PBEsol predicts that SrAg2P4 (I4/mmm) has a min. optical phonon freq. at Γ (imag. as negative) of 36.35 1/cm.

r2SCAN gives Mg2IrGa3 (P6_3/mmc) a C11 of 161 GPa, a C12 of 80.5 GPa, a C13 of 69.3 GPa, a C33 of 233 GPa and a C44 of 51.1 GPa.

PET-OMat-S (machine-learned potential) gives Fe2CoPd9 (P4/mmm) an elastic constant C44 of 91.04 GPa, a Poisson's ratio from the Hill-averaged bulk and shear moduli of 0.306, a longitudinal sound velocity v_l (polycrystalline) of 4.632 km s⁻¹, a polycrystalline shear wave velocity of 2.448 km s⁻¹ and a Debye characteristic temperature from elastic data of 333.4 K.

HSE06 predicts that SrYb2SbBr3 (P4/mmm) has a calculated smallest valence-to-conduction band separation at the same k-point of 1.72 eV, a bandgap calculated with spin–orbit coupling (SOC) of 1.45 eV and a calculated min. direct gap (incl. SOC) of 1.45 eV.

r²SCAN+rVV10 predicts that BiSbSeBr (R-3m) has a calculated smallest valence-to-conduction band separation at the same k-point of 0.42 eV and a bandgap calculated with spin–orbit coupling (SOC) of 0.00 eV.

r2SCAN predicts that CaLaAlHfO6 (P2_1) has a net spin moment of 0.00 Bohr magnetons per atom.

r²SCAN+rVV10 gives CuSe6F2 (P-1) an avg. on-site spring constant k of Cu of 201 N/m, an avg. on-site spring constant k of Se of 126 N/m and an avg. on-site spring constant k of F of 91 N/m.

r²SCAN+U predicts that CaMnTi2O6 (P42mc) (at 600 K) has a phonon frequency at 50% of cumulative κ_lat (grain size 100 nm) of 78 1/cm and a phonon frequency at 90% of cumulative κ_lat (grain size 100 nm) of 330 1/cm.